Compound & Space group & Method & Volume [Å³ per atom] \\
\hline
Zr5Mn4Cu & P4/mmm & DFT (r2SCAN) & 18.7 \\